| Crystal | Symmetry | Case | Theory | Remark | Result | observed |
|---|---|---|---|---|---|---|
| BaCdPF | P4/nmm | hole transport | HSE06 + SOC | - | Seebeck coefficient (1e+18 cm⁻³ doping, 600 K) 663 μV K⁻¹; Seebeck coefficient (1e+19 cm⁻³ doping, 600 K) 465 μV K⁻¹; Seebeck coefficient (1e+20 cm⁻³ doping, 600 K) 269 μV K⁻¹; Seebeck coefficient (1e+21 cm⁻³ doping, 600 K) 83 μV K⁻¹ | - |
| La₆InGa₅ | Immm | - | DFT-r2SCAN | - | Vzz(In) 1.34 ×10²¹ V/m²; η of the EFG at In 0.83; abs(CQ) for In 25.0 MHz; highest zero-field quadrupole resonance frequency of the In nuclei 3.92 MHz | - |
| Si₁₄.₅Al₁₁.₂Hf₁₀.₅O₅₇.₄N₆.₄ glass | - | - | r2SCAN+rVV10 | a learned potential made the glass; this method failed its lab check; its conductivities tend to be low | harmonic (Allen-Feldman) thermal conductivity at 100 K 0.352 W m⁻¹ K⁻¹; harmonic (Allen-Feldman) thermal conductivity at 150 K 0.498 W m⁻¹ K⁻¹; harmonic (Allen-Feldman) thermal conductivity at 200 K 0.608 W m⁻¹ K⁻¹; harmonic (Allen-Feldman) thermal conductivity at 250 K 0.690 W m⁻¹ K⁻¹; harmonic (Allen-Feldman) thermal conductivity at 400 K 0.836 W m⁻¹ K⁻¹; harmonic (Allen-Feldman) thermal conductivity at 500 K 0.887 W m⁻¹ K⁻¹ | - |
| Mg2PdIn2 | I41/amd | - | DFT-r2SCAN | - | absorption cross section per particle volume (C_abs/V) for a small sphere immersed in water, 400 to 700 nm 15 μm²/μm³; absorption cross section per particle volume (C_abs/V) for a small sphere immersed in water, 700 to 1350 nm 2.7 μm²/μm³ | - |
| YScO₂Se | P2₁/m | - | DFT-r2SCAN | - | mean onsite force constant of the yttrium atoms 212 N/m; mean onsite force constant of the scandium atoms 227 N/m; mean onsite force constant of the oxygen atoms 200 N/m; mean onsite force constant of the selenium atoms 86 N/m | - |
| BaAgRhF₆ | P312 | n-type conduction | HSE06 + SOC | - | Seebeck coefficient (1e+18 cm⁻³ doping, 300 K) -739 μV K⁻¹; Seebeck coefficient (1e+19 cm⁻³ doping, 300 K) -541 μV K⁻¹; Seebeck coefficient (1e+20 cm⁻³ doping, 300 K) -346 μV K⁻¹; Seebeck coefficient (1e+21 cm⁻³ doping, 300 K) -168 μV K⁻¹ | - |
| LiMnV(PO₄)₂F₂ | P1 | - | r2SCAN+U | - | computed direct gap Eg^dir 1.37 eV | - |
| LuCrB₄ | Cmmm | (021) face, spin-unpolarized | r2SCAN+rVV10 | - | E_vac − EF 3.6 eV | - |
| ZrCuSn | P6₃mc | +1.5% (0001) biaxial strain | DFT-r2SCAN | - | relative change in the (0001) interplanar spacing -1.248 % | - |
| GdFeO3-type BaZrS₃ | - | r2SCAN+rVV10 optimized structure | G0W0@r2SCAN | - | computed direct gap Eg^dir 2.07 eV | band gap = 1.73 eV (perovskite, direct, UV-Vis and photoluminescence) |
| Fm-3m TiN(100) on P4/mbm Ta3B2(100) | - | - | r2SCAN+rVV10 | - | W_sep 2.76 J m⁻²; shortest interfacial contact distance 2.17 Å; ΔΦ (film relative to the substrate) -0.735 eV | - |
| Hf₅In₂ | C2/m | - | DFT-r2SCAN | - | electronic density of states N(EF) with SO coupling 0.85 per eV per atom | - |
| Cu2NiO4 | C2/c | at 600 K | r2SCAN+U | - | phonon frequency below which 50% of the heat is carried for a grain size of 100 nm 83 cm^-1; phonon frequency below which 90% of the heat is carried for a grain size of 100 nm 325 cm^-1 | - |
| ordered YSc₂.₅In₀.₅N₄ | C2/m | neutral scandium vacancy (site 3 of 3), 32-atom supercell | optPBE-vdW | doubtful: the moment doesn't fit the electron count, so bands are partly filled on this k-mesh | total magnetic moment per cell 1.73 μB; maximum spin magnetic moment on a single atom 0.354 μB | - |
| Tb₃CuSnS₇ | P6₃ | - | DFT-r2SCAN | - | 3p orbital population per S atom (occupied states) 4.7; DOS-weighted average of E − E_VBM over occupied S 3p states -2.66 eV | - |
| Rb₃Pr₂PmO₆ | C2/m | - | DFT-r2SCAN | 4f levels left out | computed band gap Eg 3.8 eV | - |
| Sc2Se2S | C2/m | - | DFT-r2SCAN | - | electron Fröhlich coupling constant 1.54; polaronic binding energy of a conduction electron 62 meV; m*_pol (electron) 1.5 m0; hole polaron coupling constant (Froehlich alpha) 1.00; hole polaron stabilization energy 40 meV; polaron effective mass mp* (holes) 0.55 m0 | - |
| Ba5Nb2O9(O2) | C2/c | - | DFT-HSE06 | - | computed band gap Eg 4.2 eV | - |
| V₃Au | Cmmm | - | DFT (LDA) | - | density of states within about 0.2 eV of the Fermi energy 1.135 states/eV per atom; average Fermi velocity 2.572 10⁵ m/s | - |
| La2MgNiBi | P4/mmm | - | r2SCAN+rVV10 | - | interband ε2 at 0.5 eV 31; interband ε2 at 0.75 eV 17; interband ε2 at 1 eV 17; interband ε2 at 1.25 eV 13; interband ε2 at 1.5 eV 15; interband ε2 at 2 eV 20 | - |
| Pd₂Sn₃ | P3̄m1 | using the Pd₂Ga₃ cell parameters | DFT-r2SCAN | - | lowest zone-centre optic mode frequency (negative when imaginary) 106.2 cm^-1 | - |
| IGO glass (In:Ga = 79:21) | - | - | r2SCAN+rVV10 | a learned potential made the glass; this method failed its lab check; its conductivities tend to be low | harmonic (Allen-Feldman) thermal conductivity at 600 K 0.910 W m⁻¹ K⁻¹ | - |
| CdO | Fm-3m | - | HSE06 + SOC | - | electron density-of-states effective mass 0.17 m0; CB effective density of states at room temperature 1.7e+18 cm^-3; hole eff. mass 0.90 m0; DOS effective mass m*_DOS (holes) 5.6 m0; VB effective density of states at room temperature 3.3e+20 cm^-3 | - |
| RhAsP | P2₁ | - | DFT-r2SCAN | - | C46 -25.8 GPa | - |